First-principles data

Within r2SCANh, RbAcSn₂O₆ [P4/mmm] is found to have a computed E_gap of 2.80 eV.

LaHCl2 [P63/mmc] was studied in r2SCAN+rVV10, where its mass density equals 3.87 g/cc, its decomposition energy (negative if stable) equals -9 meV per atom and its cohesive energy (E_coh) equals 4.46 eV/atom.

Pt₂P [Fm3̄m] was studied in PBE, where its mass density equals 14.60 g/cc, its decomposition energy (negative if stable) equals 211 meV per atom, its cohesive energy (E_coh) equals 5.08 eV/atom and its DOS(E_F) equals 1.01 per eV per atom.

Ba(N3)Br [P21/m] was studied in r2SCAN, where its net magnetization equals 0.00 μ_B/atom.

Within PET-OMAD-S (machine-learned potential), LuAu₂ [I4/mmm] is found to have a C44 of 41.61 GPa, a ν_H of 0.331, an isotropic aggregate V_P of 3.194 km s⁻¹, a speed of sound (shear waves, polycrystal) of 1.607 km s⁻¹ and a Debye temperature (elastic) of 199.5 K.

NaGaTi₂O₆ [Pmm2] was studied in r2SCAN, where its enthalpy of formation equals -2.79 eV/atom.

Within r2SCAN, Mg₂AlB₆ [P6/mmm] is found to have an α_sol (flat surface) of 38 %, a plasmonic figure of merit −ε′/ε″ at 555 nm of 0.00, a reflectance at 555 nm of 39 %, a daylight transmittance at a film thickness of 10 nm of 55 %, a difference in reflectivity between polarization directions at a wavelength of 555 nm of 29 points and a principal plasma energy ratio ħω_p,mid/ħω_p,max of 1.

Within VASP (PBEsol with hybrid band edges), BAs doped to 10^19.43 cm⁻³ with beryllium, grown at 775 °C in 10^−3 bar of hydrogen with the anion chemical potential a fraction 0 of the way from the anion-poor to the anion-rich limit, and subsequently annealed at 575 °C is found to have a log10 hole carrier concentration (cm-3) of 19.43, an acceptor level above the valence band maximum of 0.0474 eV, a log10 of the compensating charge concentration in cm⁻³ of 12.06 and a supersaturation Δμ of 0.235 eV.